At the r2SCAN level, hexagonal cadmium(II) sulfide shows a unit cell volume (Z = 2) of 101.9 Å³. At the optPBE-vdW level, ReRuFeAl (F-43m) shows a unit cell volume of 217.3 Å³ and a number of atoms in the cell of 16. At the PET-OMAD-S (machine-learned potential) level, cubic Y₂PtCu (Fm-3m) shows a unit cell volume of 322.9 Å³ and a number of atoms in the cell of 16. According to r2SCAN, tetragonal FeRh₂Al₃ (P4/mmm) has a unit cell volume (6 atoms) of 77.82 Å³ and a volume per atom of 12.97 Å³. According to PBEsol, Pt2NiSi (Fmmm) has a unit cell volume of 419.6 Å³ and a number of formula units Z of 8. At the r²SCAN+U+rVV10 level, monoclinic CsCo₂ScCl₈ (C2/m) shows a unit cell volume of 670.1 Å³ and a number of atoms in the cell of 24. According to N12, cubic MgV₃N (Pm-3m) has a unit cell volume of 61.91 Å³, a number of formula units Z of 1 and a volume per atom of 12.38 Å³. According to HSE06, rhombohedral monocalcium silicate (R-3m) has a unit cell volume (hexagonal axes) of 445.9 Å³, a number of formula units Z of 9 and a volume per atom of 9.910 Å³.